First-principles data

[r²SCAN with HSE06 band edges] YIr on O-terminated diamond(001) (remark: this method failed its lab check): electron Schottky barrier = 4.81 eV, hole Schottky barrier = 0.49 eV
[r²SCAN with hybrid band edges] a-Zn₀.₉Sc₀.₁O₁.₀₅/4H-SiC (remark: a learned potential made the glass; this method failed a lab check: barrier for electrons): ΔEc (barrier for electrons) = -1.766 eV
[r²SCAN+rVV10 with HSE06 band edges] hexagonal PtSn(10-10)/tetragonal SnO(001) Schottky contact (remark: this method failed a lab check: a barrier's change between two metals on one substrate): electron Schottky barrier = -0.252 eV, hole Schottky barrier = 0.494 eV
[r²SCAN with HSE06 band edges] ErS on 4H-SiC(000-1) (remark: this method failed its lab check; 4f levels left out): electron Schottky barrier = 2.95 eV, hole Schottky barrier = 0.18 eV
[r²SCAN with HSE06 band edges] ZrCr₂ contact on AlGaN₂(10-10) (remark: this method failed its lab check): electron Schottky barrier = 1.78 eV, hole Schottky barrier = 2.40 eV
[r²SCAN+rVV10 with HSE06 band edges] cubic ScPt(110)/chalcopyrite CaGeN₂(001) Schottky contact (remark: this method failed a lab check: a barrier's change between two metals on one substrate): electron Schottky barrier = 1.68 eV, hole Schottky barrier = 2.33 eV
[r²SCAN+rVV10 with HSE06 band edges] Cmcm ZrSi2(001) on Pnma YCuS2(101), fit 2 (remark: this method failed a lab check: a barrier's change between two metals on one substrate): electron Schottky barrier = 0.766 eV, hole Schottky barrier = 1.89 eV
[r²SCAN+rVV10 with HSE06 band edges] Fm-3m Rh(111) on F-43m ZnSe(111)A (remark: this method failed a lab check: a barrier's change between two metals on one substrate): electron Schottky barrier = 1.45 eV, hole Schottky barrier = 0.90 eV
[HSE06] Pt impurity at the Ni site of the NiSi(001)/Si(001) heterointerface, at a coverage of 1.12 × 10¹⁴ atoms cm⁻² (remark: an idealized interface; the same calculation in r2SCAN failed its lab check): electron Schottky barrier height = 0.89 eV, φB,p = 0.26 eV
[r²SCAN+rVV10 with HSE06 band edges] tetragonal Sn(100)/cubic C(111) Schottky contact (remark: this method failed a lab check: a barrier's change between two metals on one substrate): electron Schottky barrier = 4.13 eV, hole Schottky barrier = 1.18 eV
[r²SCAN+rVV10 with HSE06 band edges] cubic VN(100)/trigonal BaMg₂Bi₂(0001) Schottky contact (remark: this method failed a lab check: a barrier's change between two metals on one substrate): electron Schottky barrier = 0.633 eV
[r²SCAN+rVV10 with HSE06 band edges] Fm-3m PtIn2(110) on F-43m CdSe(110) (remark: this method failed a lab check: a barrier's change between two metals on one substrate): electron Schottky barrier = 0.01 eV, hole Schottky barrier = 1.38 eV
[r²SCAN+rVV10 with HSE06 band edges] film of Hf(0001) on MgO(001): electron Schottky barrier = 2.42 eV
[r²SCAN+rVV10 with HSE06 band edges] film of Ni(111) on Ta₂O₅(100): electron Schottky barrier = 1.02 eV
[r²SCAN+rVV10 with HSE06 band edges] cubic TmAu(111)/tetragonal LuPO₄(110) Schottky contact (remark: this method failed a lab check: a barrier's change between two metals on one substrate; 4f levels left out): electron Schottky barrier = 2.70 eV, hole Schottky barrier = 5.59 eV
[r²SCAN+rVV10 with HSE06 band edges] Cu3Au-type HfIr₃(110)/rhombohedral LaAlO₃(10-14) Schottky contact (remark: this method failed a lab check: a barrier's change between two metals on one substrate): electron Schottky barrier = 1.51 eV, hole Schottky barrier = 3.73 eV